Computed values

compound; symmetry; functional; result
Sc4FeIr; P4/mmm; PET-OMat-S (machine-learned potential); cell volume V (6 atoms) 117.4 Å³
BaMnSc2S5; P63/mmc; r²SCAN; cell volume V (18 atoms) 443.2 Å³
α-cesium chloride; -; LAK; cell volume V (2 atoms) 70.72 Å³
AgSnF6; P-1; r²SCAN; "cell volume V 116.2 Å³; number of atoms in the cell 8"